{"compound": "TaCo₂", "space_group": "Fd3̄m, #227", "system": "lithium substituting for tantalum, 1 in 8", "method": "PBEsol", "remark": "doubtful", "net spin magnetization integrated over the cell [Bohr magnetons]": 6.015}
{"compound": "BN", "space_group": "P-6m2", "system": "neutral B vacancy (site 2 of 2), 48-atom cell", "method": "r²SCAN+rVV10", "net spin magnetization integrated over the cell [Bohr magnetons]": 3, "largest atomic spin magnetic moment [Bohr magnetons]": 0.446}
{"compound": "In₇GaP₂As₆", "space_group": "Pmm2, #25", "system": "neutral gallium antisite on the arsenic site (site 2 of 4), 32-atom cell", "method": "PBEsol", "remark": "doubtful", "net spin magnetization integrated over the cell [Bohr magnetons]": 0.335, "largest atomic spin magnetic moment [Bohr magnetons]": 0.052}
{"compound": "Sr₃Mn₂O₇", "space_group": "I4/mmm, #139", "system": "neutral strontium-site vacancy (12-fold site), 48-atom cell", "method": "r²SCAN+rVV10", "remark": "not the ground state", "net spin magnetization integrated over the cell [Bohr magnetons]": 26, "largest atomic spin magnetic moment [Bohr magnetons]": 2.531}
{"compound": "YInSe₂", "space_group": "R3m, #160", "system": "neutral indium antisite on the selenium site (3-fold site), 28-atom cell", "method": "DD-r²SCANH", "remark": "doubtful", "net spin magnetization integrated over the cell [Bohr magnetons]": 0.252, "largest atomic spin magnetic moment [Bohr magnetons]": 0.025}
{"compound": "tetragonal rutile SnO₂", "system": "phosphorus substituting for oxygen, 6.25% P", "method": "r²SCAN+D3(BJ)-ATM", "net spin magnetization integrated over the cell [Bohr magnetons]": 1, "largest atomic spin magnetic moment [Bohr magnetons]": 0.522}
{"compound": "Co₂Ni₂InSb", "space_group": "P6̄m2, #187", "system": "neutral indium antisite on the cobalt site, 36-atom cell", "method": "PBEsol", "remark": "not the ground state; doubtful", "net spin magnetization integrated over the cell [Bohr magnetons]": 10.09}
{"compound": "RbScO2", "space_group": "I-42d", "system": "Ti substituting for Sc, 1 in 8", "method": "r²SCAN+rVV10", "net spin magnetization integrated over the cell [Bohr magnetons]": 1, "largest atomic spin magnetic moment [Bohr magnetons]": 0.523}
{"compound": "double perovskite Sr₂AlTaO₆", "system": "platinum substituting for aluminum, 1 in 4", "method": "TASK", "remark": "doubtful", "net spin magnetization integrated over the cell [Bohr magnetons]": 0.480, "largest atomic spin magnetic moment [Bohr magnetons]": 0.321}
{"compound": "SrSiO3", "space_group": "P-1", "system": "K substituting for Sr (site 3 of 3), 1 in 6", "method": "LDA", "net spin magnetization integrated over the cell [Bohr magnetons]": 0.999, "largest atomic spin magnetic moment [Bohr magnetons]": 0.193}
{"compound": "InGa₅TeSe₅", "system": "neutral gallium-site vacancy (site 4 of 5) in a sheet, 36-atom cell", "method": "r²SCAN+rVV10", "net spin magnetization integrated over the cell [Bohr magnetons]": 1, "largest atomic spin magnetic moment [Bohr magnetons]": 0.170}
{"compound": "Cd6SSe3Te2", "space_group": "Pm", "system": "Bi substituting for Te (site 1 of 2), 1 in 8", "method": "HSE06", "net spin magnetization integrated over the cell [Bohr magnetons]": 1, "largest atomic spin magnetic moment [Bohr magnetons]": 0.246}